Calculated properties

Q: What does r2SCAN+rVV10 give for trigonal ordered Cs1.5K0.5TeO3 (space group P-3m1, No. 164)?
A: The energy above the ground-state hull is 0.0 meV per atom, the cohesive energy (E_coh) is 3.79 eV/atom, the theoretical density is 4.55 g/cm3 and the formation energy E_f calculated with spin–orbit coupling (SOC) is -1.671 eV/atom.

Task: estimate the r²SCAN result for tetragonal Ag3AuSr2Zn4 (space group P-4m2, No. 115).
Answer: ΔHf -0.28 eV/atom

Task: estimate the r2SCAN + SOC result for tetragonal CaNOY (space group P4/mmm, No. 123).
Answer: r2SCAN gap with SOC 1.09 eV

Q: What does r²SCAN give for cubic NbW7(310) (space group Im-3m, No. 229)?
A: The surface energy is 3.93 J/m2.

Q: What does HSE06 give for rhombohedral ordered PbGe0.5Sn0.5 (space group R-3m, No. 166)?
A: The c33 is 72.54 GPa, the c44 is 17.01 GPa, the Poisson's ratio (Voigt–Reuss–Hill average) is 0.280, the polycrystalline longitudinal elastic wave velocity vl is 2.964 km/s, the isotropic aggregate VS is 1.638 km/s and the θD from elastic constants is 165.9 K.

Task: estimate the r²SCAN result for monoclinic Al4GeO8 (space group C2/m, No. 12).
Answer: average volume per atom 9.9 Å^3/atom

Q: What does r2SCAN+rVV10 give for trigonal GeTe2Zn(11-21) (space group P3m1, No. 156)?
A: The surface energy is 0.46 J/m2.

Task: estimate the r²SCAN result for trigonal ordered Sn0.5Si1.5GeC (space group P3m1, No. 156).
Answer: electronic density of states near the Fermi level (within about 0.4 eV) 0.099 states/eV per atom

Task: estimate the r²SCAN result for monoclinic Li3P2Sr (space group C2/m, No. 12).
Answer: theoretical density 2.58 g/cm3, formation energy with respect to competing phases 11 meV per atom and cohesive energy (E_coh) 3.18 eV/atom

Task: estimate the r²SCAN result for LaAgZnTeO6 (space group P21).
Answer: bulk modulus K 141 GPa

Q: What does r²SCAN give for monoclinic CaO5Te2 (space group P2_1/c, No. 14)?
A: The single-axis rms displacement u_rms (Ca, 298 K) is 0.109 Å, the single-axis rms displacement u_rms (Te, 298 K) is 0.102 Å and the single-axis rms displacement u_rms (O, 298 K) is 0.125 Å.

Q: What does r2SCAN+U give for monoclinic FeIrO6Sr2 (space group P2_1/c, No. 14)?
A: The saturation magnetization is 0.67 T and the electron spin polarisation at εF is -100 %.